rev-vdW-DF2 predicts that ZrMo2O8 in P-3m1 has a volume of the conventional unit cell of 181.3 Å³, a number of formula units Z of 1 and a volume per atom of 16.48 Å³.
r²SCAN+rVV10 gives ScBC in P-6m2 a volume of the conventional unit cell (3 atoms) of 26.70 Å³.
SCAN0 predicts that CsN3 in R-3m has a volume of the conventional unit cell (hexagonal axes, 12 atoms) of 327.0 Å³ and a volume per atom of 27.25 Å³.
DFT-HSE06 predicts that perovskite PrScO3 has a volume of the conventional unit cell of 261.8 Å³, a number of formula units Z of 4 and a volume per atom of 13.09 Å³.